1. gamma-InSe: DD-RSH-CAM with spin-orbit coupling calculated DD-RSH-CAM minimum direct gap minus fundamental gap 0.00 eV
2. orthorhombic SrAuScSe₃ (No. 63): DFT-HSE06 calculated band gap 1.72 eV
3. Al2SbAs (I-42d), interstitial H: DFT-HSE06 (−/+) charge transition level above the VBM 0.75 eV, (−/+) charge transition level below the CBM 1.08 eV
4. TiV2O6 (Cm): r2SCAN+U F_vib(50 K) 75 meV atom⁻¹, F_vib(100 K) 74 meV atom⁻¹, F_vib(200 K) 68 meV atom⁻¹, F_vib(298 K) 55 meV atom⁻¹, F_vib(600 K) -19 meV atom⁻¹, F_vib(1000 K) -171 meV atom⁻¹